DFT results

DD-RSH-CAM gives a fluorine-on-oxygen substitution (FO) in monoclinic Nd(IO3)3 (#14) (on the 4e position, fractional coordinates 0.13, 0.6, 0.49) (remark: 4f levels left out) an E(+/-) - E_VBM of 3.42 eV and an E_CBM - E(+/-) of 2.88 eV.
r2SCAN with HSE06 band edges predicts that Zn vacancy in Zn2TiO4 (P4322) (site 4a at 0 0.24 0) has an E(3+/2+) - E_VBM of 0.51 eV, an E_CBM - E(3+/2+) of 3.65 eV, an E(2+/+) - E_VBM of 0.79 eV and an E_CBM - E(2+/+) of 3.37 eV.